First-principles data

crystal & symmetry & functional & result \\
\hline
Ti$_{3}$S$_{3}$SeTe$_{2}$ & Cm & r²SCAN+D3(BJ) & volume of the conventional unit cell (Z = 2) 412.2 Å³ \\
LiSnCl$_{3}$ & R$\bar{3}$ & r²SCAN+rVV10 & volume of the conventional unit cell (hexagonal axes) 741.9 Å³; number of atoms in the cell 30 \\
AgMg(SO4)2 & C2/m & DFT-r2SCAN & volume of the conventional unit cell (Z = 2) 294.5 Å³; volume per atom 12.27 Å³ \\
ordered Sc$_{0.375}$In$_{0.375}$Al$_{0.25}$N & P2/m & DFT-PBEsol & volume of the conventional unit cell (16 atoms) 176.3 Å³; volume per atom 11.02 Å³ \\
Ir$_{2}$FeAl & P4/mmm & DFT-r2SCAN & volume of the conventional unit cell (4 atoms) 54.04 Å³ \\
Cs$_{2}$PbO$_{3}$ & Cmcm & r²SCAN+rVV10 & volume of the conventional unit cell (24 atoms) 529.7 Å³; volume per atom 22.07 Å³ \\
BaLaAg$_{2}$Sb$_{2}$ & P$\bar{3}$m1 & r²SCAN+rVV10 & volume of the conventional unit cell (6 atoms) 173.6 Å³ \\
MgSiO$_{3}$ & Cm & MACE-MPA-0 (machine-learned potential) & volume of the conventional unit cell (20 atoms) 218.4 Å³ \\
ordered Hf$_{0.5}$Ti$_{0.5}$S$_{2}$ & P$\bar{4}$m2 & DFT-r2SCAN & volume of the conventional unit cell (6 atoms) 116.5 Å³; volume per atom 19.41 Å³ \\
K$_{2}$YCrSe$_{4}$ & P2/m & r²SCAN+rVV10 & volume of the conventional unit cell (8 atoms) 208.0 Å³ \\
GeOS & Cmc2$_{1}$ & r²SCAN+rVV10 & volume of the conventional unit cell 226.8 Å³; number of formula units Z 4; volume per atom 18.90 Å³ \\
BaPt$_{2}$BAs & I4mm & HSEsol & volume of the conventional unit cell (10 atoms) 194.3 Å³; volume per atom 19.43 Å³ \\
HfO$_{2}$ & Pbcn & PET-OMAD-S (machine-learned potential) & volume of the conventional unit cell (12 atoms) 144.3 Å³; volume per atom 12.03 Å³ \\
K2CO3 & P63/mmc & DFT-HSE06 & volume of the conventional unit cell (Z = 2) 201.2 Å³ \\
MnZrF$_{6}$ & R$\bar{3}$ & mBEEF & volume of the conventional unit cell (hexagonal axes, 24 atoms) 418.7 Å³ \\
Zn$_{4}$HfSnO$_{8}$ & P2/m & DFT-PBE & volume of the conventional unit cell (14 atoms) 169.2 Å³ \\